Calculated properties

With phonons alone in r2SCAN, at 300 K, we obtain for hexagonal NbDyB4 (#191) a r2SCAN electron mean free path at 300 K of 24.0 nm.
With phonons alone in r2SCAN, at 300 K, we obtain for rhombohedral Os4ReTi5 (#166) a r2SCAN electron mean free path at 300 K of 34.4 nm.
Calculations on orthorhombic TaTiSi (#70) with phonons alone in r2SCAN, at 300 K yield a r2SCAN electron mean free path at 300 K of 3.9 nm.
Calculations on hexagonal Os6VTiB16 (#187) with phonons alone in r2SCAN, at 300 K yield a r2SCAN electron mean free path at 300 K of 12.7 nm.
Calculations on hexagonal ZnAgBa (#187) with phonons alone in r2SCAN, at 300 K yield a r2SCAN electron mean free path at 300 K of 6.8 nm.